First-principles data

## TaRu5Si4 in P4/mmm
DFT-r2SCAN results
ΔE_f: -0.6 eV atom⁻¹